Calculated properties

According to HISS, TiAu2 [P2/m] has a unit cell volume (Z = 2) of 108.6 Å³ and a volume per atom of 18.10 Å³.

According to rev-vdW-DF2, Co3Ni2Cu [P-3m1] has a unit cell volume (Z = 1) of 64.61 Å³.

According to vdW-DF-cx, tetragonal TiBe12 has a unit-cell volume (26 atoms) of 224.1 Å³ and a volume per atom of 8.620 Å³.

According to r2SCAN+rVV10, MnO2 [Pnma] has a unit cell volume of 225.6 Å³ and a number of formula units Z of 8.

At the r2SCAN level, wurtzite AlN shows a cell volume V of 41.54 Å³ and a number of atoms in the cell of 4.

According to PET-MAD-S 1.6+D3(BJ) (machine-learned potential), MgCa2F6 [P-31m] has a unit cell volume (9 atoms) of 119.4 Å³.

At the r2SCAN+rVV10 level, BaHgGa2Cl8 [R-3] shows a unit cell volume (hexagonal axes) of 1060 Å³ and a number of atoms in the cell of 36.

According to PBE, YMg3NiSi [Cmcm] has a cell volume (24 atoms) of 474.2 Å³.

At the r2SCAN level, CsIF [I4/mmm] shows a unit cell volume of 413.5 Å³ and a number of formula units Z of 4.

At the r2SCAN level, FeCo2B [Pnma] shows a volume of the unit cell of 152.2 Å³ and a number of formula units Z of 4.

According to MACE-MPA-0 (machine-learned potential), Ti2Co2Pd [P4/mbm] has a unit cell volume (Z = 2) of 134.3 Å³ and a volume per atom of 13.43 Å³.

According to HSE06, La7Nb3W4O30 [R3] has a unit cell volume (hexagonal axes, Z = 3) of 1746 Å³.

According to AM05, Na2CdSiSeS3 [Cm] has a volume of the unit cell of 345.0 Å³, a number of formula units Z of 2 and a volume per atom of 21.56 Å³.

According to r2SCAN+rVV10, BeHF [Cmc21] has a unit cell volume (12 atoms) of 104.0 Å³ and a volume per atom of 8.670 Å³.

According to PET-OMat-S (machine-learned potential), Zr3MoN4 [Cmmm] has a cell volume V (Z = 2) of 185.6 Å³ and a volume per atom of 11.60 Å³.

At the r2SCAN level, ordered TcAs1.5P2.5 [P1] shows a unit cell volume (10 atoms) of 171.8 Å³.